Calculated properties

- Ni3B(011)/Sr2Si(001) junction: r2SCAN+rVV10 (remark: this method failed a lab check: work of separation) work of separation 2.66 J/m²
- Co2Si(100)/YCuO2(10-10) junction: r2SCAN+rVV10 (remark: this method failed a lab check: work of separation) work of separation 1.65 J/m²
- AlSb(110)/BaCeO3(010) junction, fit 4: r2SCAN+rVV10 work of separation 0.948 J/m², shortest distance across 1.76 Å, interface dipole 2.61 eV
- Cu(001) in contact with MoO2(−101): r2SCAN+rVV10 work of separation 1.39 J/m², work of adhesion (at most twice the metal's surface energy) 1.39 J/m², contact angle 108 degrees, spacing 1.49 Å
- I4/mmm TaNi2(110) on Fm-3m MgSe(100): r2SCAN+rVV10 (remark: this method failed a lab check: work of separation) work of separation 1.68 J/m²
- Im-3m W(100) on Pm-3m BaMoO3(100): r2SCAN+rVV10 work of separation 3.71 J/m², shortest distance across 2.06 Å, contact potential 1.21 eV
- RbHoO2(10-14)/Lu2O3(110) junction: r2SCAN+rVV10 work of separation 1.43 J/m², shortest distance across 2.17 Å, interface dipole -1.44 eV
- P6/mmm TaB2(10-12) on P41212 Ti5Si4(101): r2SCAN+rVV10 work of separation 3.95 J/m², shortest distance across 2.00 Å, contact potential -0.44 eV
- Mg(0001)/Nb3B4(101) junction, fit 4: r2SCAN+rVV10 work of separation 2.85 J/m², shortest distance across 2.43 Å, contact potential -0.839 eV
- Zr(0001) in contact with Ta2Si(101): r2SCAN+rVV10 (remark: this method failed its lab check) work of separation 4.16 J/m², work of adhesion (at most twice the metal's surface energy) 3.90 J/m², contact angle 0 degrees
- Co2MnGe(110)/IrO2(100) junction: r2SCAN+rVV10 work of separation 3.28 J/m², shortest distance across 1.83 Å, contact potential -1.50 eV
- Zn(0001)/ZrNi3(0001) junction: r2SCAN+rVV10 work of separation 3.06 J/m², shortest distance across 2.47 Å, contact potential -0.51 eV
- I41md TaP(101) on Ia-3 La2O3(110): r2SCAN+rVV10 (remark: this method failed a lab check: work of separation) work of separation 1.74 J/m²
- V2AlC(0001)/LaSF(001) junction: r2SCAN+rVV10 (remark: this method failed a lab check: work of separation) work of separation 2.53 J/m²
- Pm-3m RuAl(100) on I4/mcm Ta2B(211): r2SCAN+rVV10 work of separation 5.98 J/m², shortest distance across 2.09 Å, contact potential 0.02 eV
- CaTa4O11(10-12)/OsAs2(001) junction: r2SCAN+rVV10 work of separation 1.31 J/m², shortest distance across 1.85 Å, interface dipole -0.45 eV
- Pd(001) in contact with Mo2C(111): r2SCAN+rVV10 work of separation 4.04 J/m², work of adhesion (at most twice the metal's surface energy) 4.04 J/m², contact angle 22.0 degrees, spacing 1.39 Å
- TeO3(10-11)/Ba2PCl(10-14) junction: r2SCAN+rVV10 work of separation 5.53 J/m², shortest distance across 1.57 Å, interface dipole 4.10 eV
- Au(111)/Ga(001) junction: r2SCAN+rVV10 work of separation 1.83 J/m², shortest distance across 2.49 Å, contact potential 1.06 eV
- Ru(0001)/ZrMo2(111) junction: r2SCAN+rVV10 work of separation 5.54 J/m², shortest distance across 2.64 Å, contact potential 0.43 eV
- BaMgF4(010)/AlInP2(100) [zincblende (110)] junction: r2SCAN+rVV10 work of separation 0.93 J/m², shortest distance across 1.89 Å, interface dipole -1.82 eV
- Au(111)/AlInN2(110) [wurtzite (10-10)] junction: r2SCAN+rVV10 (remark: this method failed a lab check: work of separation) work of separation 1.60 J/m²
- cubic ZnS(110)/ZnGa2Se4(100) junction: r2SCAN+rVV10 work of separation 0.162 J/m², shortest distance across 2.80 Å, interface dipole 0.459 eV
- DyH2(111)/cubic TaN(100) junction: r2SCAN+rVV10 work of separation 2.27 J/m², shortest distance across 1.90 Å, contact potential -0.101 eV